{"compound": "α-quartz SiO2", "space_group": "P3221", "system": "Ga on Si's site next to Zr on Si's site", "method": "HSE06", "total spin moment for q = 0 [μ_B]": 1, "total spin moment for q = -1 [μ_B]": 0}
{"compound": "InP", "system": "C-Se pair (C_P–Se_P)", "method": "HSE06", "total spin moment for q = 0 [μ_B]": 0}
{"compound": "m-HfO2", "system": "hafnium–oxygen divacancy (V_Hf–V_O)", "method": "HSE06", "remark": "v_Hf–v_O(-4) may not be converged", "total spin moment for q = -4 [μ_B]": 0}